rhombohedral InBP₂ in R3m
functional: r²SCAN
unit-cell volume (hexagonal axes): 219.2 Å³
number of atoms in the cell: 12